Simulation summary

tetragonal ordered In0.5Al0.5N in I-42d, No. 122, point defect V_Al by r²SCAN with HSE06 band edges → no. of unpaired e⁻ (charge +3) 0.00, no. of unpaired e⁻ (charge +2) 1, no. of unpaired e⁻ (charge +1) 0.00, no. of unpaired e⁻ (charge 0) 1, no. of unpaired e⁻ (charge -1) 2, no. of unpaired e⁻ (charge -2) 1
orthorhombic NaV2O4 in Pmc21, No. 26 by r²SCAN+U → magnetic moment 0.4 μB per atom
silver(001) in contact with dinickel silicide (101) by r²SCAN+rVV10 → separation work 2.55 J m⁻², W_adh (upper limit 2 × metal surface energy) 2.55 J m⁻², Young–Dupré contact angle 14 degrees, interface spacing 1.88 Å
rock-salt CaO in Fm-3m, +3% shear strain between [110] and [001] by HSE06 → calculated electronic band gap 5.2 eV [measured: unstrained CaO (NaCl type, Fm-3m): band gap 7.0 eV (approximate value)]
cubic MgCu4Tl in F-43m, No. 216 by r2SCAN → calculated density 9.194 g/cm^3, mean NN distance 2.624 Å, a-axis lattice constant 7.040 Å, Tl-site bond length averaged over the 16 nearest neighbours 2.952 Å
Sc3HfTi4N8 in C2/m by PBEsol → V/N 10 Å^3/atom
rhombohedral K4Rh3IrO8 in R-3m, No. 166 by r2SCAN → oxygen 2p occupation number per atom 4.9, normalized first moment of the occupied O 2p projected density of states about the VBM -4.43 eV
Zn2SiO4-V in Imma, No. 74, for T = 600 K by r2SCAN → 3rd-order/2nd-order force ratio in percent for thermal displacements with classical statistics 20, four-phonon scattering as a percentage of all scattering of heat-carrying phonons 17, percent of lattice heat conduction due to interband phonon tunneling 35
1T-VS2 in P-3m1 by r²SCAN + SOC → m_orb(V) for M ∥ c -0.013 μB, V orbital moment for magnetization along the b axis -0.019 μB
rhombohedral NaMg4As3 in R-3m, No. 166 by r2SCAN → E_form -0.8 eV/atom
α-AgSbS2 in C2/c, No. 15, positive charge carriers (holes) by HSE06 + SOC → S (900 K, doping 1e+18 cm⁻³) 778 μV/K, S (900 K, doping 1e+19 cm⁻³) 579 μV/K, S (900 K, doping 1e+20 cm⁻³) 381 μV/K, S (900 K, doping 1e+21 cm⁻³) 184 μV/K
NbCrCo in Amm2 by r2SCAN → calculated density 8.45 g/cm^3
B2 LaSb by rSCAN → calculated electronic band gap 0.0 eV [measured: LaSb (NaCl type, Fm-3m): band gap 0 eV (a metal, no gap)]
orthorhombic LaYRh2In4 in Amm2, No. 38, superlattice with a 1 + 1 repeat by r2SCAN → average distance from Y to the nearest atom 2.849 Å
tetragonal Sr2AgZn3Ge4 in P-4m2, No. 115 by r2SCAN → density of electronic states at εF 0.29 per eV per atom
monoclinic Pb2WO5 in C2/m, No. 12, positive charge carriers (holes) by r²SCAN + SOC → S (300 K, doping 1e+18 cm⁻³) 644 μV/K, S (300 K, doping 1e+19 cm⁻³) 445 μV/K, S (300 K, doping 1e+20 cm⁻³) 247 μV/K, S (300 K, doping 1e+21 cm⁻³) 62 μV/K
monoclinic ScOF in P21/c, No. 14 by r2SCAN → conduction-band effective mass at 39° from the a axis 3.2 m₀, electron effective mass at 39° from c* 7.2 m₀, electron effective mass along the b axis 14 m₀
Sn2VO3(BO3) in P-1 by r²SCAN+rVV10 → V/N 12 Å^3/atom
trigonal MgCdSnS3 in P3m1, No. 156, -0.5% isotropic strain within the (11-20) plane by r2SCAN → lowest zone-center optical phonon frequency (negative if imaginary) 56.01 cm⁻¹
monoclinic NiPtO3 in C2/m, No. 12, (001)-oriented surface by r²SCAN+U → surface ionisation energy 4.9 eV
Lu0.5Gd0.5TaO4 in P2/c, random alloy by HSE06 → calculated electronic band gap 5.7 eV
tetragonal ordered Hg0.5Zn0.5S in P-4m2, No. 115, electron carriers by HSE06 + SOC → S (900 K, doping 1e+18 cm⁻³) -394 μV/K, S (900 K, doping 1e+19 cm⁻³) -206 μV/K, S (900 K, doping 1e+20 cm⁻³) -73 μV/K
tetragonal Zn3BeTe4 in I-42m, No. 121, point defect Zn_i by r²SCAN+rVV10 with HSE06 band edges (remark: further charges may be stable) → no. of unpaired e⁻ (charge +2) 0.00, no. of unpaired e⁻ (charge +1) 1, no. of unpaired e⁻ (charge 0) 0.00, no. of unpaired e⁻ (charge -2) 0.00
rhombohedral CrGeF6 in R-3, No. 148 by r²SCAN-L → largest local magnetic moment (spin contribution) 3.557 μB